- Ta5Sb4 in I4/m: PBEsol with spin–orbit coupling phonon-limited resistivity at 300 K 52.0 μΩ cm